Simulation summary

- SrNbF₆ (space group Fm-3m, no. 225): DFT-r2SCAN unit cell volume (Z = 4) 678.5 Å³, volume per atom 21.20 Å³
- SrFe₄Cm₃O₁₂ (space group Pm, no. 6): r2SCAN+U unit cell volume (20 atoms) 235.4 Å³
- FeCoB (space group Fmmm, no. 69): PET-OMat-S (machine-learned potential) unit cell volume (24 atoms) 211.8 Å³
- Sc₂O₂S (scandium oxysulphide) (space group P6₃/mmc, no. 194): DFT-PBE unit cell volume (Z = 2) 137.0 Å³
- ZrTi3S8 (space group C2/m): r2SCAN+D3(BJ) unit cell volume 494.7 Å³, number of atoms in the cell 24
- Sc2CCl2 (space group R-3m): optB86b-vdW unit cell volume (hexagonal axes, 15 atoms) 268.5 Å³, volume per atom 17.90 Å³
- SnGeSi₄O₁₂ (space group C2, no. 5): MACE-MPA-0 (machine-learned potential) unit cell volume (Z = 2) 513.3 Å³
- CaIn₃Pd₄ (space group Im-3m, no. 229): mBEEF unit cell volume (Z = 2) 290.4 Å³
- Mg₅SeS₄ (space group R-3m, no. 166): DFT-r2SCAN unit cell volume (hexagonal axes) 545.1 Å³, number of formula units Z 3, volume per atom 18.17 Å³
- YCu₃Ga₂ (space group Cmmm, no. 65): DFT-r2SCAN unit cell volume 185.4 Å³, number of formula units Z 2
- SmPtGa (space group Pnma, no. 62): DFT-r2SCAN unit cell volume 241.8 Å³, number of formula units Z 4
- Fr₂CrSe₂ (space group Ibam, no. 72): r2SCAN+rVV10 unit cell volume 740.4 Å³, number of formula units Z 4, volume per atom 37.02 Å³
- GaAl₄As₄Sb (space group I-4m2, no. 119): DFT-r2SCAN unit cell volume 482.1 Å³, number of formula units Z 2
- Fe₂GaGe (space group Fm-3m, no. 225): MACE-MPA-0 (machine-learned potential) unit cell volume 192.9 Å³, number of atoms in the cell 16
- NaOsF₆ (space group R-3, no. 148): AM05 unit cell volume (hexagonal axes) 347.5 Å³, number of atoms in the cell 24, volume per atom 14.48 Å³
- La₈Ga₂Al (space group Immm, no. 71): DFT-r2SCAN unit cell volume 675.8 Å³, number of formula units Z 2, volume per atom 30.72 Å³